DFT results

We ran r²SCAN on orthorhombic InAu₄Ti (space group Pmmm, #47) and found that its bandwidth of hyperbolic dispersion is 0.00 eV and its mean imaginary part of the interband dielectric function from 800 to 2500 nm is 45. We ran r2SCAN+U on huntite-type TbFe₃B₄O₁₂ and found that its Néel temperature excluding 4f moments is 39 K, its TMF (4f moments excluded) is 73 K, its Curie-Weiss temperature ΘCW (4f moments not included) is -115 K, its total magnon bandwidth W_mag is 9.1 meV, its maximum magnon velocity is 3.5 km s⁻¹ and its slowest spin-wave velocity vsw is 2.2 km s⁻¹.